monoclinic Ba1 Co2 O4 (space group C2)
functional: hybrid DFT (HSE06)
E_g^HSE06: 2.94 eV

orthorhombic La1 Lu1 S3 (space group Cmcm)
functional: hybrid DFT (HSE06)
E_g^HSE06: 1.54 eV

monoclinic I5 La4 P1 (space group C2/m)
functional: hybrid DFT (HSE06)
E_g^HSE06: 0.00 eV